DFT results

amorphous La2O3–Y2O3–Al2O3 (75 mol% La2O3, 13 mol% Y2O3, 12 mol% Al2O3) | r²SCAN with HSE06's shift (remark: a learned potential made the glass) | theoretical Tauc gap 5.053 eV | refractive index at 633 nm 2.024
K2NaSbSe4 (I-42m) | r²SCAN+rVV10 | electrons per atom (filled shells, K 3p) 6.0 | band centre from the valence band top (filled shells, K 3p) -13.12 eV | electrons per atom (filled shells, Sb 5s) 1.4 | band centre from the valence band top (filled shells, Sb 5s) -9.91 eV | electrons per atom (filled shells, Sb 5p) 2.6 | electrons per atom (filled shells, Se 4p) 4.8
CrTe3 (chromium tritelluride) (P2_1/c) | r²SCAN+rVV10 | bulk over shear modulus 1.81 | longitudinal sound speed 2.80 km/s | transverse sound speed 1.58 km/s | mean sound speed 1.76 km/s | Debye temperature 170 K | minimum lattice thermal conductivity 0.35 W/(m K)
wurtzite aluminum nitride (P6_3mc), complex formed by substitutional Ga on the Al site and substitutional Mg on the Al site | HSE06 | binding energy (positive if they attract) (Ga_Al(0) + Mg_Al(0) → Ga_Al–Mg_Al(0)) 0.02 eV | binding energy (positive if they attract) (Ga_Al(0) + Mg_Al(-1) → Ga_Al–Mg_Al(-1)) -0.02 eV